Simulation summary

[DFT (LDA)] NaSrP [F-43m, #216]: conventional cell volume (12 atoms) = 328.3 Å³, volume per atom = 27.36 Å³
[PET-MAD-S 1.6 (machine-learned potential)] ScGeTe [P4/nmm]: unit cell volume (Z = 2) = 133.3 Å³
[r2SCAN+SOC] Ta2VC3 [P4/nmm, #129]: conventional cell volume (Z = 2) = 126.1 Å³
[DFT-PBE] LiBaF3 [Pm-3m, #221]: cell volume V = 65.72 Å³, number of formula units Z = 1, volume per atom = 13.14 Å³
[PET-OMat-S (machine-learned potential)] D022 TiAl3: conventional cell volume (Z = 2) = 126.8 Å³, volume per atom = 15.85 Å³
[DFT-PBEsol] InBBi2 [R3m]: unit cell volume (hexagonal axes) = 317.1 Å³, number of atoms in the cell = 12
[DFT-r2SCAN] Zn4SnSiO8 [I-4, #82]: unit cell volume = 347.0 Å³, number of formula units Z = 2
[DFT-PBEsol] ZnHg2SSe2 [P3m1, #156]: unit cell volume = 123.3 Å³, number of atoms in the cell = 6
[DFT-r2SCAN] PaAu2Al [Fm-3m, #225]: unit cell volume (Z = 4) = 324.6 Å³
[DFT-PBE] Li3U2N5 [Cmmm, #65]: cell volume = 264.8 Å³, number of formula units Z = 2, volume per atom = 13.24 Å³
[DFT-r2SCAN] V8Mo3 [C2/m, #12]: volume of the unit cell (Z = 2) = 304.7 Å³, volume per atom = 13.85 Å³
[DFT (LDA)] IrRh3 [I4/mmm, #139]: conventional cell volume = 107.4 Å³, number of atoms in the cell = 8
[SCAN+rVV10] Ag7Tl [Fm-3m]: volume of the unit cell = 563.9 Å³, number of formula units Z = 4
[DFT-PBEsol] PtB [I41/amd, #141]: cell volume V (16 atoms) = 170.9 Å³
[DFT-PBEsol] InAlN2 [P4/mmm]: unit cell volume = 42.90 Å³, number of formula units Z = 1
[DFT-r2SCAN] Nb4Rh [I4/m, #87]: volume of the conventional unit cell = 171.2 Å³, number of atoms in the cell = 10, volume per atom = 17.12 Å³
[DFT-r2SCAN] GaHf2O4 [Pm, #6]: volume of the unit cell = 1046 Å³, number of formula units Z = 11
[DFT-r2SCAN] Lu2Co3Si5 [Ibam, #72]: conventional cell volume (Z = 4) = 565.0 Å³
[DFT-r2SCAN] VCrAs2 [Pmc21, #26]: conventional cell volume = 131.0 Å³, number of atoms in the cell = 8
[r2SCAN+U] Mg11Mn2O13 [Immm, #71]: unit cell volume = 497.6 Å³, number of atoms in the cell = 52
[DFT-r2SCAN] Ca4ZnIn3 [P4/mmm, #123]: volume of the conventional unit cell = 218.5 Å³, number of atoms in the cell = 8
[DFT-r2SCAN] Y2Zr3O9 [P-1, #2]: unit-cell volume (Z = 2) = 349.4 Å³
[DFT-r2SCAN] CaRh3Ge2 [Imma, #74]: cell volume V (Z = 4) = 406.3 Å³
[DFT-PBEsol] Mn2B [I4/mcm, #140]: unit cell volume (Z = 4) = 102.0 Å³, volume per atom = 8.502 Å³